Crystal  Symmetry  Functional  Energy of formation [eV per atom]
La2GeAs  Cmcm  r2SCAN+rVV10  -1.4